Computed values

hexagonal WS2 (0001) deposited on monoclinic ZrO2 (110) | r2SCAN+rVV10 with HSE06 band edges | hole barrier from WS2 into ZrO2: 1.31 eV | electron barrier from ZrO2 into WS2: -2.39 eV
titanium silver sulfide Ti3Ag3S8 [R-3m], neutral sulfur-site vacancy (V_S) (next to 1 Ag and 3 Ti), 28-atom cell | DFT-r2SCAN (remark: doubtful: the average over energy may be far from the value at the Fermi level itself, and can even change the other way) | density of states N(E) averaged over approximately EF ± 0.4 eV: 0.444 states/eV per atom
intermetallic Au6Zn5Al [C2/m] | DFT-r2SCAN | bulk modulus B: 135 GPa
rhombohedral GeTe (11-20) with a cubic LuRh2 (110) overlayer | r2SCAN+rVV10 (remark: this method failed a lab check: work of separation) | work of separation (WoS): 2.53 J/m2
SrPd5Si3 [Cmcm] | DFT-r2SCAN | E_f: -0.7 eV per atom
Sc4CoIr2Zn [R-3m] | DFT-r2SCAN | magnitude of the Co spin magnetic moment with spin-orbit coupling: 1.45 μ_B
SrCaMnTiO6 [P21] | r2SCAN+U | volume per atom: 11 Å3/atom
calcium bismuth ruthenium oxide CaBiRuO6 [P-31c], at 600 K | DFT-r2SCAN | median velocity of phonons carrying heat along the best-conducting direction: 2.2 km/s | κ-weighted median phonon lifetime for transport along the most conductive direction: 6.3 ps
strontium iron titanium oxide Sr5FeTi4O15 [C2/m] | r2SCAN+U shifted to the HSE06 gap | index of refraction at 589 nm along a principal axis tilted 31° from b: 2.45 | principal index of refraction at λ = 589 nm with vibration direction 46° from c: 2.45 | refractive index at 589 nm in a direction 21° from the a axis: 2.74
C10H7Cl2NO [P-1] | r2SCAN+rVV10 | shortest C–H bond length: 1.08 Å | shortest C–N bond length: 1.30 Å | shortest C–O bond length: 1.35 Å | dNN(C–C): 1.36 Å | shortest C–Cl bond length: 1.73 Å
scandium telluride Sc5Te3 [P63/mcm] | DFT-r2SCAN | volume per atom: 23 Å3/atom
ScZrRuCu [P4mm] | DFT-r2SCAN | electronic DOS at the Fermi energy: 0.68 per eV per atom
amorphous SnO2, interstitial Mg, mean over sites | DFT-HSE06 (remark: this method failed its lab check; a learned potential made the glass; only 3 of 6 sites gave a value; the carrier often lies away from the defect) | donor level (+1/0) above Ev: 2.36 eV | donor level (+1/0) below Ec: 0.03 eV
AgPuH2Cl8 [P-1] | r2SCAN+rVV10 | mh* at 2° from [110]: 2.9 m₀ | hole effective mass mh* at 2° from the (001) normal: 4.2 m₀ | mh* at 4° from [1−10]: 41 m₀
Cs2NbIBr5 [I4mm] | r2SCAN+rVV10 | electron effective mass m*: 2.10 m₀
Gd3CuSiS7 [P63] | r2SCAN shifted to the HSE06 gap | direct-transition absorption onset at α = 1 × 10⁴ cm⁻¹: 2.99 eV | calculated excess of the optical onset over the energy gap: 0.39 eV | direct-transition absorption onset at α = 10 × 10⁴ cm⁻¹: 3.17 eV | 589 nm absorption coefficient due to k-conserving transitions: 0.00 per μm | ideal PCE at 0.5 μm absorber thickness (direct transitions only): 4.6 %
CdTc2O8 [P-3m1] | r2SCAN+rVV10 | conduction-band effective mass parallel to the ab plane: 8.3 m₀ | electron effective mass along c: 3.1 m₀
cubic BaZrO3 (110) with a cubic CdS (110) overlayer | r2SCAN+rVV10 | work of separation (WoS): 1.18 J/m2 | shortest distance across the interface: 2.43 Å | dipole-induced potential shift at the interface: 0.95 eV
hcp Ru [P63/mmc] | linear response in r2SCAN | electron-phonon interaction constant λ: 0.47; vs measured: electron–phonon coupling constant 0.41 (by McMillan's formula, from Tc with mu* = 0.13)
CeY3Pa4C8 [R-3m] | DFT-HSE06 | calculated electronic band gap: 0.0 eV
Zr2CoRhSb2 [Pm] | DFT-r2SCAN | E(VB) − E(VB−1): 0.01 eV
intermetallic Mn2Fe5Al [P4/mmm], double counting: fixed, bands: pbesol, kelvin: 600 | PBEsol+DMFT at 600 K with a fixed double counting | magnetic-ion contribution to the states at the poorer edge of the DMFT gap (0 if there is no gap or a wide band sets it): 0.00 % | DMFT average long-lived local moment per Mn atom: 2.29 μ_B
bandylite (Cu[B(OH)4]Cl) | r2SCAN+U | maximum sphere-projected spin moment: 0.77 μ_B
Zr4GeTe4 [C2/m] | r2SCAN+rVV10 | Zr 4d PDOS at EF (states/eV/Zr atom): 0.76 | Ge 4s PDOS at EF (states/eV/Ge atom): 0.005 | Ge 4p PDOS at EF (states/eV/Ge atom): 0.035 | Te 5s PDOS at EF (states/eV/Te atom): 0.004 | Te 5p PDOS at EF (states/eV/Te atom): 0.098
intermetallic Zr3Pt4Zn2 [C2/m] | DFT-r2SCAN | calculated band gap including spin-orbit coupling: 0.00 eV
ordered Hg0.5Zn0.5O [R-3m], mobile electrons | r2SCAN with spin–orbit coupling (remark: The undoped crystal's own electrons and holes change the coefficient by 10 μV/K or more up to 10¹⁸ per cm³ at 900 K, and the second set's often at heavier doping and lower temperature too. Those values hang on the gap, and on giving electrons and holes the same relaxation time. r2SCAN usually makes a gap too narrow. HSE06 gives these bands a gap of 2.28 eV) | thermopower at 300 K for a doping level of 1e+18 cm⁻³: -376 μV K⁻¹ | thermopower at 300 K for a doping level of 1e+19 cm⁻³: -188 μV K⁻¹ | thermopower at 300 K for a doping level of 1e+20 cm⁻³: -57 μV K⁻¹
CuFeS2 [I-42d] | revPBE | E_f: -0.3 eV per atom; vs measured: formation enthalpy -45.5 kcal/mol (298 K)
MnIn36Te18Se17 [P3m1] | r2SCAN+rVV10 | E_f: -0.5 eV per atom
Tl4Al2SiTe2S5 [P-1] | r2SCAN+rVV10 | bulk modulus B: 18 GPa
AgMgPO4 [P-1] | DFT-r2SCAN | bulk modulus B: 68 GPa
I41/a ZrGeO4(001) on C2/c LiTa3O8(010) | r2SCAN+rVV10 | work of separation (WoS): 2.08 J/m2 | shortest distance across the interface: 2.14 Å | dipole-induced potential shift at the interface: -0.369 eV
Cd2GeSiN4 [I-4] | DFT-PBEsol | calculated electronic band gap: 1.3 eV